DFT results

At the DFT (r2SCAN) level, VRh4Zn2Ge (No. 123) shows a V 3d projected DOS at the Fermi level (states/eV per V atom) of 0.71, a Rh 4d projected DOS at the Fermi level (states/eV per Rh atom) of 0.31, a Zn 3d projected DOS at the Fermi level (states/eV per Zn atom) of 0.004, a Ge 4s projected DOS at the Fermi level (states/eV per Ge atom) of 0.006 and a Ge 4p projected DOS at the Fermi level (states/eV per Ge atom) of 0.11.
At the r2SCAN + SOC level, Sr2NbN3 (No. 36) shows a valence-band spin splitting of 2 meV and a spin splitting of the conduction band of 0.00 meV.
At the DFT (r2SCAN) level, Mg2Ir2Ga (No. 71) shows an elastic modulus c11 of 226 GPa, an elastic modulus c12 of 152 GPa, an elastic modulus c13 of 71.3 GPa, an elastic modulus c22 of 297 GPa, an elastic modulus c23 of 76.1 GPa and an elastic modulus c33 of 138 GPa.
According to DFT (r2SCAN), YRu2IrB (No. 123) has a real part of the dielectric constant at a wavelength of 633 nm of 8.8 and an imaginary part of the dielectric function at 633 nm of 12.